Rb3TiF7 [P4/mbm] / r2SCAN / volume of the conventional unit cell (Z = 2): 387.9 Å³
Pt2Mg3In [Pn-3m] / r2SCAN / volume of the conventional unit cell: 247.3 Å³ / number of atoms in the cell: 12 / volume per atom: 20.61 Å³
Sr4Pb3O10 [I4/mmm] / r2SCAN / volume of the conventional unit cell: 531.5 Å³ / number of atoms in the cell: 34
TiV3C2 [P3m1] / HISS / volume of the conventional unit cell (6 atoms): 65.10 Å³ / volume per atom: 10.85 Å³
Ba2BiSbO4Cl2 [Amm2] / MACE-MPA-0 (machine-learned potential) / volume of the conventional unit cell: 454.9 Å³ / number of formula units Z: 2
Cd2ZnS2Te [P3m1] / Stillinger-Weber (force field) / volume of the conventional unit cell: 154.5 Å³ / number of formula units Z: 1 / volume per atom: 25.74 Å³
Ag8Pd [P-3m1] / SG4 / volume of the conventional unit cell (9 atoms): 147.3 Å³
benchrotrene [P21/m] / PET-OMat-S+D3(BJ) (machine-learned potential) / volume of the conventional unit cell: 423.6 Å³ / number of atoms in the cell: 38
Hf2NbCN2 [I4mm] / MACE-MPA-0 (machine-learned potential) / volume of the conventional unit cell: 140.0 Å³ / number of atoms in the cell: 12
otavite (CdCO3) [R-3c] / PBEsol / volume of the conventional unit cell (hexagonal axes, Z = 6): 344.4 Å³
Li6PO5I [F-43m] / r2SCAN / volume of the conventional unit cell (52 atoms): 593.8 Å³
SnSi3 [Pmn21] / r2SCAN / volume of the conventional unit cell: 186.7 Å³ / number of formula units Z: 2